DFT results

At the r2SCAN, against HSE06's band edges level, Cr on Lu's site in fergusonite LuNbO4 (space group C2/c) shows a donor ionization energy of 3.83 eV, an acceptor CTL w.r.t. VBM of 3.94 eV, a distance of the deepest charge transition level from the closer band edge of 1.40 eV, a defect luminescence band maximum of 2.72 eV and a classical energy barrier to non-radiative capture at the defect of 1.67 eV.
According to r2SCAN, against HSE06's band edges, the sodium interstitial in X2-Sc2SiO5 has a donor ionization energy of 0.90 eV and a distance of the deepest charge transition level from the closer band edge of 0.90 eV.